First-principles data

A potassium antisite on the magnesium site (K_Mg) in K₂Mg₂AsP (P4mm) (at the chemical potential limit most favorable to the defect) was studied in r2SCAN+rVV10 with HSE06 band edges (remark: further charges may be stable), where its formation energy with Fermi level at valence band top (charge 0) equals 2.11 eV and its formation energy with Fermi level at valence band top (charge -1) equals 2.58 eV.
Within DFT (r2SCAN), WMoPt2 (Pmm2) is found to have a volume of 15 Å³ per atom.
YMo₂B₆ (yttrium molybdenum boride) (Immm) was studied in DFT (r2SCAN) (remark: metallic, and in good metals electrons carry most of the heat), where its bulk over shear modulus equals 1.43, its longitudinal sound speed equals 8.73 km/s, its transverse sound speed equals 5.26 km/s, its mean sound speed equals 5.81 km/s, its Debye temperature equals 795 K and its minimum lattice thermal conductivity equals 2.3 W/(m K).
C22H32MnN12O10 (P-1) was studied in r2SCAN+rVV10, where its mean spins with what they induce (Mn) equals 5 μB.